Simulation summary

We ran derived from AMSET without the carriers' screening of phonons (r2SCAN's bands fitted to HSE06's, with spin-orbit coupling), and from the phonons' Boltzmann equation (r2SCAN+rVV10) on Bi$_{2}$SeS$_{2}$ (space group R3m, #160) and found that its dimensionless figure of merit at 900 K, optimized over hole concentration, with the phonon thermal conductivity scaled from 300 K is 0.74.